Simulation summary

When Th4Pa3Ru3 (space group P63mc) is calculated with DFT-LDA, the average volume per atom is 24 Å³ per atom.
When calcium selenide (space group No. 225) (lattice parameters set to CaS values) is calculated with PBE0@PBE, the computed smallest direct gap is 4.546 eV. As measured, unstrained CaSe (NaCl structure, Fm-3m) has a smallest direct gap of 4.9 eV (2 K, at X).
When the lanthanum iridium germanide LaIrGe2 (space group No. 63) is calculated with r2SCAN meta-GGA, the ρ_ph(300 K) along the most conductive axis is 22.10 μΩ cm.
When CuInSi2As4 (space group I-4) is calculated with a calculation of effective masses (r2SCAN on HSE06's structure, without spin-orbit coupling), the effective hole mass m_h* along the direction of smallest mass is 0.30 m_e, the maximum eigenvalue of the hole effective-mass tensor is 0.49 m_e, the vertical energy spacing from the valence band edge to the next band below is 0.16 eV, the minimum interband spacing to the next-higher band over near-edge electron states is 0.21 eV, the minimum energy spacing between the highest and second-highest valence bands near the band edge is 0.09 eV and the average effective mass of the heavier carrier (r2SCAN) is 0.41 m_e.
When GdPt2 (space group Fd-3m) is calculated with r2SCAN meta-GGA, the ρ_calc is 16.08 g cm⁻³, the E_coh is 6.27 eV per atom and the electronic density of states at the Fermi level N(E_F) is 0.48 per eV per atom.
When the lanthanum chromium silicide LaCr9Si4 (space group No. 140) is calculated with DFT (PBE), the maximum site-projected spin moment is 0.000 μ_B.
When Br2Cl8Pd5 (space group No. 12) is calculated with HSE06 hybrid DFT, the computed lowest direct bandgap is 2.09 eV.
We ran DFT (PBEsol) on the titanium scandium nitride Ti2ScN (space group No. 194) and found that its lowest zone-center optical phonon frequency (negative if imaginary) is 58.56 cm⁻¹, its 300 K lattice-scattering resistivity in the basal plane is 77.14 μΩ cm, its c-axis ρ_e-ph at 300 K is 69.19 μΩ cm, its e-ph coupling constant is 0.648 and its electron mean free path λ (300 K) is 2.245 nm.
When intermetallic VZn (space group No. 123) is calculated with r2SCAN meta-GGA, the largest atom-resolved magnetic moment is 2.04 μ_B, the magnetic polarization J is 0.00 T, the magnitude of the spin polarisation P at the Fermi energy is 0.0 % and the energy by which FM order is favored over the best competing order is -279.8 meV per magnetic atom.
We ran r2SCAN+U on the potassium cobalt oxide KCoO2 (space group No. 46) and found that its ρ_calc is 3.49 g cm⁻³ and its formation energy with respect to competing phases is 50 meV atom⁻¹. In the lab, KCoO2 (tetragonal, P4/nmm) shows a density of 3.65 g/cm³ (powder, directly measured, not X-ray density).
When the strontium manganese rhenium oxide Sr10Mn7Re8O44 (space group No. 147) is calculated with r2SCAN+U (remark: the magnetic order is undecided), the magnetic moment per atom is 0.1 Bohr magnetons per atom.
When the potassium thorium telluride KTh2Te6 (space group No. 38) is calculated with PBEsol, quasi-harmonic to first order, the linear thermal expansivity α averaged from 300 K to 1000 K using the PBEsol functional is 18.0 ppm/°C, the orientationally averaged linear TEC α at T = 300 K (GGA-PBEsol) is 17.8 ppm/°C and the mode-averaged Grüneisen parameter at 300 K calculated with the PBEsol functional is 1.22.
We ran r2SCAN meta-GGA on sodium tetrafluoroborate (space group No. 62) and found that its ρ_calc is 2.72 g cm⁻³ and its E_coh is 4.96 eV per atom. In experiments on NaBF4 (ferruccite, Cmcm), the density is 2.507 g/cm³ (from unit cell, X-ray).
When In2GaN3 (space group P-3m1) (+3% biaxial strain in the (0001) plane) is calculated with DFT (PBEsol), the elastic constant C11 is 199.5 GPa, the elastic constant C12 is 164.9 GPa, the elastic constant C13 is 76.34 GPa, the elastic constant C33 is 330.2 GPa, the elastic constant C44 is 91.53 GPa and the ⟨σ_∥⟩ (tension positive) is 11.33 GPa.
We ran a learned potential, quasi-harmonic to first order, on a structure that the potential relaxed and DFT didn't on intermetallic LiSc2In (space group No. 225) and found that its axial thermal expansivity (1/c)(dc/dT) at 300 K from an ML potential is 12.4 ppm/°C.
We ran r2SCAN meta-GGA on lanthanum dititanate (space group No. 4) and found that its bulk modulus is 145 GPa.
When Al2CNZr4 (space group No. 164) (lattice parameters set to Ti4Al2CN values) is calculated with DFT (PBEsol), the room-temperature resistivity is 28 μΩ cm.
When intermetallic CoRuAl2 (space group No. 123) (superlattice period 1 + 1) is calculated with DFT (PBEsol), the ρ_calc is 7.225 g cm⁻³, the mean NN distance is 2.505 Å, the lattice parameter a is 2.913 Å, the lattice parameter c is 5.793 Å, the avg. distance from Ru to its 8 NNs is 2.545 Å and the avg. distance from Co to its 8 NNs is 2.492 Å.
When lithium orthoniobate (space group No. 215) is calculated with r2SCAN meta-GGA, the ion-clamped dielectric constant is 3.01, the min. optical phonon freq. (Γ point) is 245 cm⁻¹ and the ω_max(Γ) with LO–TO splitting is 837 cm⁻¹.
We ran r2SCAN+D3(BJ) on the gallium aluminum phosphide GaAl2P3 (space group No. 119) (+0.8% [001] uniaxial strain) and found that its CBM effective mass is 0.34 m_e.
When molybdenum mononitride (space group No. 194) is calculated with MS2, the density of states N(E) averaged over approximately E_F ± 0.4 eV is 0.409 states/eV per atom.
When titanium monosilicide (space group No. 225) is calculated with DFT (PBE), the density of states N(E) averaged over approximately E_F ± 0.2 eV is 0.301 states/eV per atom, the mean Fermi velocity ⟨v_F⟩ is 3.412 10⁵ m/s, the direction-averaged Drude plasma frequency is 2.287 eV and the orientation-averaged ρλ product is 36.22 10⁻¹⁶ Ω m².
When KBaIrH6 (space group F-43m) is calculated with r2SCAN meta-GGA, the ρ_calc is 4.83 g cm⁻³, the formation energy with respect to competing phases is -52 meV atom⁻¹ and the E_coh is 3.32 eV per atom.
We ran DFT (PBE) on cubic sodium sulfide and found that its ρ_calc is 1.83 g cm⁻³, its formation energy with respect to competing phases is -522 meV atom⁻¹ and its E_coh is 2.82 eV per atom. In the lab, it shows a density of 1.856 g/cm³ (C1) and a cohesive energy of 208 kcal/mol, or 3.01 eV per atom (298 K).